Computed values

CaSi2B2O8 (P-1) / GW (G₀W₀@r²SCAN) / calculated least direct gap: 10.16 eV / quasiparticle weight at valence top: 0.82 / quasiparticle weight at conduction bottom: 0.86
Al6 Co5 Fe1 (Cmmm) / DFT (r2SCAN) (remark: metallic, and in good metals electrons carry most of the heat) / bulk over shear modulus: 1.34 / longitudinal sound speed: 7.90 km/s / transverse sound speed: 4.83 km/s / mean sound speed: 5.33 km/s / Debye temperature: 708 K / minimum lattice thermal conductivity: 1.9 W/(m K)
Ag1 Cu2 Sb2 Sr1 (P-3m1) / DFT (r2SCAN) / absorption of a small sphere in water (400 to 700 nm): 11 μm²/μm³ / absorption of a small sphere in water (700 to 1350 nm): 10 μm²/μm³
Ga1 Sb2 Y6 (P-62m), Mössbauer signal from 121Sb nuclei / r²SCAN+rVV10 / isomer shift against InSb (Sb): 1.86 mm/s / quadrupole coupling (Sb): -0.18 mm/s / field gradient Vzz (Sb): 0.41 ×10²¹ V/m² / field gradient's asymmetry (Sb): 0.00